Computed values

formula & space group & case & method & (PF/τ)_max (300 K) [×10¹⁰ W/(m K² s)] & (PF/τ)_max (600 K) [×10¹⁰ W/(m K² s)] & (PF/τ)_max (900 K) [×10¹⁰ W/(m K² s)] \\
\hline
HgAg2SiTeSe3 & Cm & hole carriers & HSE06+SOC & 17 & 32 & 44 \\